Computed values

We ran r2SCAN with spin–orbit coupling on Co5Ir [P-62m, hexagonal] and found that its magnetic anisotropy constant is 4.48 MJ/m³, its magnetic anisotropy energy is 0.38 meV per magnetic atom, its magnetic anisotropy field is 6.8 T, its magnetic hardness parameter is 1.43, its bound on the energy product is 544 kJ/m³ and its spin magnetisation is 1.65 T.
We ran r2SCAN+rVV10 on Na2LuBiTe4(01-18) [R-3m, rhombohedral] and found that its surface ionization energy is 4.9 eV.
When Pd3Sn2Se2 [R-3m, rhombohedral] is calculated with DFT (r2SCAN), the mean interband ε2 from 800 to 2500 nm is 28.
We ran rVV10 on Ga8TeSe7 [P3m1] (+1.5% uniaxial strain along [11-20], other dimensions held) and found that its energy relative to the unstrained cell is 1.469 meV/atom and its uniaxial stress, positive in tension is 1.160 GPa.
We ran r2SCAN+rVV10 on CsRb2AuPb3Sn(100) [Pmn2_1, orthorhombic] and found that its surface energy is 0.3 J/m².
We ran r2SCAN+rVV10 on La7HgBr12 [R-3] and found that its electron mass (in the ab plane) is 29 m_e and its electron mass (along c) is 0.14 m_e.
We ran DFT (r2SCAN) on Ba3SrPt2O9 [P-3m1] and found that its states at the Fermi level per eV per atom of its element (Ba 5d) is 0.12, its states at the Fermi level per eV per atom of its element (Sr 4d) is 0.042, its states at the Fermi level per eV per atom of its element (Pt 5d) is 1.50 and its states at the Fermi level per eV per atom of its element (O 2p) is 0.48.
We ran WC on K4ZnP2 [R-3m, rhombohedral] (remark: doubtful: it includes the strain energy of another functional's geometry) and found that its formation energy is -0.4 eV per atom.
When Sr2ScNbO6 [C2/m] is calculated with DFT-PBEsol, the calculated band gap is 3.0 eV.
We ran DFT (r2SCAN) on CsBa3Ca12Nb16O48 [Fm-3, cubic] and found that its density is 5.37 g/cm³, its energy above competing phases is 67 meV/atom, its cohesive energy is 6.42 eV/atom and its states at Fermi level is 0.29 per eV per atom.
We ran DFT (r2SCAN) on ThCo3 [R-3m, rhombohedral] (remark: the magnetic order is undecided) and found that its magnetic moment is 0.8 μB per atom.
When Rb2TlNpS4 [P2/m] is calculated with r2SCAN+rVV10, the electron mass (along b) is 1.6 m_e and the electron mass (at 3° from [10−1]) is 13 m_e.
We ran DFT (r2SCAN) on LaMgZnIn2 [I-4m2, tetragonal] and found that its elastic constant (C11) is 95.0 GPa, its elastic constant (C12) is 39.0 GPa, its elastic constant (C13) is 38.3 GPa, its elastic constant (C33) is 96.5 GPa, its elastic constant (C44) is 39.8 GPa and its elastic constant (C66) is 38.0 GPa.
When KZnCrTe3 [P2_1/m, monoclinic] is calculated with r2SCAN+rVV10, the magnetic moment is 0.5 μB per atom.
We ran optB86b-vdW on a neutral vacant gallium site (site 3 of 7) in Ga7P4AsSb2 [Cm, monoclinic] (28-atom host supercell, chemical potentials taken from the elemental phases) (remark: doubtful: it includes the strain energy of another functional's geometry) and found that its formation energy is 2.6 eV.
When ZrAl2Si [Cmcm, orthorhombic] is calculated with DFT (r2SCAN), the states at the Fermi level is 0.27 per eV per atom.